1. Ni2Ca2O5 (P4/mmm): GGA-PBEsol volume of the conventional unit cell 98.71 Å³, number of formula units Z 1
2. Mg2Pb (dimagnesium plumbide) (Fm-3m): EAM (force field) cell volume V (12 atoms) 367.2 Å³, volume per atom 30.60 Å³
3. InNiRhMg (F-43m): LDA volume of the conventional unit cell 229.5 Å³, number of formula units Z 4, volume per atom 14.34 Å³
4. Sc3BSn (Pm-3m): PET-OMAD-S (machine-learned potential) conventional cell volume (5 atoms) 97.43 Å³, volume per atom 19.49 Å³
5. AgNiHf (I4mm): PET-OMat-S (machine-learned potential) cell volume (Z = 2) 98.67 Å³, volume per atom 16.44 Å³
6. ErRbO2 (R-3m): r2SCAN0 cell volume V (hexagonal axes, 12 atoms) 196.7 Å³
7. LuYAl2O6 (Fm-3m): PET-OMat-S+D3(BJ) (machine-learned potential) cell volume 395.6 Å³, number of formula units Z 4
8. Ga2InP3 (Cc): r²SCAN cell volume (Z = 4) 526.8 Å³
9. NbSi2 (niobium disilicide) (Cmcm): HSE12s+SOC conventional cell volume (Z = 4) 177.1 Å³
10. cubic calcium zirconium trioxide (Pm-3m): GGA-PBE conventional cell volume 70.64 Å³, number of atoms in the cell 5
11. InFeNiZnO5 (P3m1): r2SCAN+U unit-cell volume (9 atoms) 102.5 Å³
12. AgCsTeS3 (P21/c): MACE-MPA-0 (machine-learned potential) volume of the unit cell (Z = 4) 765.6 Å³
13. Zn3AgRh2 (Cmmm): PET-MAD-S 1.6 (machine-learned potential) volume of the conventional unit cell (12 atoms) 166.1 Å³, volume per atom 13.84 Å³
14. VNbB2 (Amm2): r²SCAN unit-cell volume 82.08 Å³, number of formula units Z 2
15. InAlSb2 (P-4m2): GGA-PBE unit-cell volume 131.4 Å³, number of atoms in the cell 4, volume per atom 32.86 Å³
16. Pb4Ni3La4 (R3): r²SCAN cell volume V (hexagonal axes) 874.2 Å³, number of atoms in the cell 33
17. Ba3Au2In4 (C2/m): r²SCAN unit cell volume (18 atoms) 560.5 Å³
18. CuPt-ordered AlGaAs2 (R3m): LDA cell volume V (hexagonal axes) 272.3 Å³, number of formula units Z 3
19. Ag2MgGeSe4 (C2): GGA-PBEsol conventional cell volume 403.6 Å³, number of formula units Z 2
20. CoRh2Nb (Ama2): HSE (remark: doubtful: the cells may be in different spin or electronic states, so their differences needn't come from the stated change) unit cell volume 214.7 Å³, number of formula units Z 4
21. KHClF (Ima2): GGA-PBEsol volume of the conventional unit cell 305.0 Å³, number of formula units Z 4
22. GdSi (gadolinium monosilicide) (Pnma): revPBE unit cell volume (8 atoms) 181.9 Å³
23. calcite-type FeBO3 (R-3c): B3LYP unit cell volume (hexagonal axes) 275.1 Å³, number of formula units Z 6, volume per atom 9.170 Å³
24. ZnCuP2O7 (C2/c): GGA-PBEsol unit cell volume 477.7 Å³, number of formula units Z 4
25. Al4SrBaS4Se4 (C222): GGA-PBEsol cell volume 717.1 Å³, number of formula units Z 2
26. Co3WSi4 (R3): GGA-PBEsol cell volume (hexagonal axes, 24 atoms) 282.7 Å³
27. RbCdF3 (rubidium trifluorocadmate) (Pm-3m): r2SCAN+rVV10 unit cell volume 84.70 Å³, number of atoms in the cell 5
28. MgSnN2 (magnesium tin nitride) (P3m1): MACE-MPA-0+D3(BJ) (machine-learned potential) unit cell volume 56.57 Å³, number of formula units Z 1
29. GaIn2P3 (Imm2): optB88-vdW volume of the conventional unit cell (12 atoms) 296.7 Å³, volume per atom 24.73 Å³
30. In2BSb2As (Imm2): GGA-PBEsol cell volume 312.5 Å³, number of atoms in the cell 12, volume per atom 26.04 Å³
31. MoVCrO7 (P-1): r²SCAN volume of the conventional unit cell 278.0 Å³, number of atoms in the cell 20
32. AlLiK2H6 (P-3m1): r²SCAN volume of the conventional unit cell 132.5 Å³, number of formula units Z 1, volume per atom 13.25 Å³